Al8Cu4Eu (I4/mmm)
functional: r²SCAN
unit-cell volume: 394.9 Å³
number of formula units Z: 2

FeSe2 (Pa-3)
functional: PET-OMat-S (machine-learned potential)
unit-cell volume (12 atoms): 191.6 Å³

bismuth scandate (BiScO3) (Pna2_1)
functional: r²SCAN
unit-cell volume (Z = 4): 269.8 Å³
volume per atom: 13.49 Å³

BKNa2O3 (Pmmn)
functional: r²SCAN
unit-cell volume (14 atoms): 185.4 Å³
volume per atom: 13.24 Å³